| compound | symmetry | theory | result |
|---|---|---|---|
| Y₁₂Cu₆Sn | Im3̄, #204 | r²SCAN | volume 25.5 Å3/atom |
| rhombohedral RhF₃(011̄2)/orthorhombic Si₂N₂O(110) interface | - | r2SCAN+rVV10 | interface separation energy 2.09 J/m^2; minimum atom–atom distance between film and substrate 1.75 Å; interfacial dipole shift 1.37 eV |